{"compound": "GaScO3", "space_group": "Cm", "method": "MACE-MPA-0 (machine-learned potential)", "unit cell volume (Z = 4) [Å³]": 234.3}
{"compound": "Sr6Ag3Fe5O10Se4", "space_group": "C222", "method": "DFT (r2SCAN)", "unit cell volume [Å³]": 896.6, "number of formula units Z": 2}
{"compound": "Cu5AuSn2", "space_group": "Amm2", "method": "SevenNet-0 (machine-learned potential)", "unit cell volume [Å³]": 246.0, "number of atoms in the cell": 16}
{"compound": "ordered Ta0.5Nb0.5C", "space_group": "P-6m2", "method": "PET-MAD-S 1.6 (machine-learned potential)", "unit cell volume [Å³]": 93.06, "number of atoms in the cell": 8}
{"compound": "NiSi2", "space_group": "Fm-3m", "method": "optPBE-vdW", "unit cell volume [Å³]": 164.3, "number of formula units Z": 4}
{"compound": "B2 AlCo", "method": "PET-OMat-S (machine-learned potential)", "unit cell volume (2 atoms) [Å³]": 23.18, "volume per atom [Å³]": 11.59}
{"compound": "NiAs-type SnCu", "method": "DFT (PBE)", "unit cell volume [Å³]": 77.37, "number of atoms in the cell": 4}
{"compound": "Cs2Li2GeO4", "space_group": "P-1", "method": "DFT (r2SCAN)", "unit cell volume (18 atoms) [Å³]": 301.3}